## KVF₃ (potassium vanadium trifluoride) [Pm3̄m], cell parameters taken from KMgF₃
PBEsol results
largest local spin magnetic moment μ_spin: 2.540 Bohr magnetons

## D022 vanadium trialuminide, uniaxial ε_[110] = -2.4%, ε_⊥ = 0
PBEsol results
frequency of the lowest Γ-point optical mode (negative values denote imaginary frequencies): 226.4 1/cm

## In₂Pd₂Sr [P4/nmm], wavelength: 633, thickness: 10
PBEsol results
CIE 1976 a,b chroma: 20
α_sol (flat surface): 29 %
daylight transmittance at a film thickness of 10 nm: 47 %
hyperbolic window width ΔE: 0.00 eV
reflectivity difference ΔR between polarisations at λ = 633 nm: 1 points

## As₂LiMoO₇ [C2]
r2SCAN results
theoretical density: 4.43 g/cc
ΔE vs. competing phases: 172 meV atom⁻¹
cohesive energy: 4.57 eV per atom

## MgSiF₆ (magnesium hexafluorosilicate) [Fm3̄m]
r2SCAN results
theoretical density: 2.82 g/cc
ΔE vs. competing phases: 9 meV atom⁻¹
cohesive energy: 5.06 eV per atom

## SrCaHg2O4 [R-3m]
r2SCAN results
computed band gap: 2.84 eV

## AuSn₂Sr [Cmcm]
r2SCAN results
magnetic moment per atom: 0.00 μB per atom

## F₇Fe₂Rb [Ima2]
r2SCAN+U results
theoretical density: 3.76 g/cc
ΔE vs. competing phases: 3 meV atom⁻¹